crystal	space group	system	measured	functional	remark	result
La10CuAu	I4/mmm	-	-	r2SCAN meta-GGA	-	cell parameter a 5.320 Å; lattice parameter c 27.90 Å; mass per unit volume 6.938 g cm⁻³; mean nearest-neighbor separation 3.444 Å
Ba4PdSI2	No. 10	-	-	r2SCAN+rVV10	-	intraband plasma frequency 1.59 eV; RMS Fermi velocity 2.75 ×10⁵ m/s; product of resistivity and mean free path 58.3 ×10⁻¹⁶ Ω m²; lowest free-carrier plasma energy 0.95 eV; largest principal value of ω_p 2.25 eV; ρλ product along the best axis 31.7 ×10⁻¹⁶ Ω m²
WRh5Ga4	No. 123	-	-	r2SCAN meta-GGA	-	reflectivity (450 nm) 49 %; reflectivity (550 nm) 51 %; reflectivity (633 nm) 55 %; reflectivity (650 nm) 56 %
barium monogermanide (BaGe)	No. 63	(001) facet, a half layer of BaGe termination above BaGe	-	r2SCAN meta-GGA	-	surface formation energy 0.55 J/m2
YInSSe	No. 160	-	-	MACE-MPA-0 (machine-learned potential)	-	C44 3.39 GPa; VRH Poisson's ratio 0.304
CrSi4O10	No. 2	-	-	r2SCAN+U	-	Pugh's ratio B/G 1.44; longitudinal elastic wave velocity (v_l) 5.78 km s⁻¹; v_t 3.47 km s⁻¹; average speed of sound 3.84 km s⁻¹; Debye characteristic temperature 460 K; minimum lattice contribution to the thermal conductivity 1.1 W/m-K
CrMnFe2	No. 99	-	-	r2SCAN meta-GGA	-	Cr-site V_zz -0.79 ×10²¹ V/m²; EFG asymmetry (Cr) 0.00; magnitude of the Cr quadrupole coupling constant 2.88 MHz; highest zero-field quadrupole resonance frequency of the Cr nuclei 1.44 MHz; Mn-site V_zz -0.87 ×10²¹ V/m²; EFG asymmetry (Mn) 0.00
SnTe3O8	No. 206	-	-	r2SCAN meta-GGA	-	Fröhlich coupling constant α for electrons 3.97; polaron binding energy for electrons 175 meV; polaron-renormalized electron effective mass 2.2 m0; α_h 12.6; average ħω_LO 42 meV
Be2PN3	No. 36	Sc atom occupying a Be lattice site, in the growth environment that most promotes this defect	-	r2SCAN with HSE06 band edges	further charges may be stable	ΔH_f (E_F = E_VBM + E_g/2) 3.18 eV
KLiPtCl6	No. 149	-	-	r2SCAN+rVV10	-	mean K Bader volume 21.6 Å3; mean Li Bader volume 3.5 Å3; mean Pt Bader volume 14.2 Å3; mean Cl Bader volume 30.8 Å3
melt-quenched amorphous Ta0.36Ti0.29Nb0.28Te0.07O2.32	-	-	-	r2SCAN+rVV10	a learned potential made the glass	mass density ρ_m 5.392 g cm⁻³; Young's modulus (Y) 77.432 GPa; mean cationic coordination number ⟨CN⟩ 5.484; average distance between bonded atoms 1.953 Å; formation energy -2.908 eV per atom
SrRuTeO6	No. 149	biaxially strained by -1.5% in the (0001) plane	-	DFT-LDA	-	net magnetization 0.22 μB per atom
NiW0.5Mo0.5O4	No. 13	randomly substituted solid solution	-	r2SCAN+U	-	mixing energy per atom (ΔE_mix) -0.1 meV per atom; regular solution parameter Ω -0.003 eV per shared site; total spin moment per atom 0.00 μB per atom; mass per unit volume 6.81 g cm⁻³; unit-cell volume increase over the Vegard value -0.1 %
lithium fluoride (100) (Fm-3m) on a bismuth silicon oxide (110) (I23) substrate	-	-	-	r2SCAN+rVV10	-	W_sep 0.372 J/m2; minimum interfacial distance 2.00 Å; interfacial dipole shift 0.0123 eV
Sr4SeS3	C2/m	interstitial Sr	-	r2SCAN+rVV10 with HSE06 band edges	further charges may be stable	(+2/+1) charge transition level above the VBM 3.15 eV; (+2/+1) charge transition level below the CBM 0.12 eV
hafnium disulfide (0001) (P-3m1) on a silicon carbide (111)B (F-43m) substrate	-	-	-	r2SCAN+rVV10	-	W_sep 0.77 J/m2; minimum interfacial distance 2.21 Å; interfacial dipole shift 0.21 eV
Rh4Pt5Zn	No. 123	-	-	r2SCAN meta-GGA	-	reflectivity (450 nm) 71 %; reflectivity (550 nm) 75 %; reflectivity (633 nm) 76 %; reflectivity (650 nm) 77 %
Mg3VIr4	No. 123	-	-	r2SCAN meta-GGA	-	V 3d orbital occupancy per atom 3.7; band center ε_3d − E_F of occupied V states -3.07 eV; Ir 5d orbital occupancy per atom 8.4; band center ε_5d − E_F of occupied Ir states -2.71 eV
beta-ditantalum nitride	-	-	Ta2N (P63/mmc): cohesive energy 7.98 eV per atom (atomization enthalpy at 298 K, thermochemical cycle); Ta2N (hexagonal, P63/mmc): density 15600 kg/m³	r2SCAN meta-GGA	-	mass per unit volume 15.67 g cm⁻³; formation energy ΔE_cp relative to the most competing phases -108 meV per atom; cohesive energy E_c 7.94 eV per atom; DOS at the Fermi level 0.29 per eV per atom
EuPd(IO3)4	P1	-	-	r2SCAN meta-GGA	-	V/N 16.0 Å3/atom
NaI2	No. 15	-	-	HSE06 hybrid DFT	-	calculated bandgap 0.00 eV
Ac3Nb2N5S2	No. 139	-	-	r2SCAN meta-GGA	-	hole effective mass in the ab plane 0.78 m0
CsFeBP3O11	No. 62	-	-	r2SCAN+U	-	mean Cs Bader volume 37.0 Å3; mean Fe Bader volume 7.4 Å3; mean B Bader volume 1.1 Å3; mean P Bader volume 2.8 Å3; mean O Bader volume 15.8 Å3
Ba3GeO4	Pmn21	-	-	r2SCAN meta-GGA	-	energy above the ground-state hull 127 meV per atom; cohesive energy E_c 5.13 eV per atom; mass per unit volume 5.58 g cm⁻³